Computed values

DFT (r2SCAN) gives Hf2FeCoRh2Al2 [P-4m2] a density of states at the Fermi energy including spin-orbit interaction of 0.16 per eV per atom and a cohesive energy including spin-orbit coupling of 5.62 eV/atom.
r²SCAN+U predicts that MgUF6 [Fm-3m] has an electron band mass of 28.00 m_0.